DFT results

LaCeCl6 [No. 174] by DFT-PBE → unit cell volume 215.7 Å³, number of formula units Z 1, volume per atom 26.96 Å³
GaSn3As5 [No. 16] by r²SCAN+rVV10 → unit cell volume 1900 Å³, number of formula units Z 8
cubic InN by optB88-vdW → volume of the unit cell 131.4 Å³, number of formula units Z 4
Ag2CuIn2 [No. 12] by DFT-PBEsol → cell volume 177.3 Å³, number of atoms in the cell 10, volume per atom 17.73 Å³